{"formula": "ScFeP", "sg": "No. 62", "xc": "r2SCAN", "total magnetic moment per atom [μB/atom]": 0.67}
{"formula": "YAc(AsO4)2", "sg": "I-4", "xc": "HSE06", "computed VBM–CBM gap [eV]": 5.87}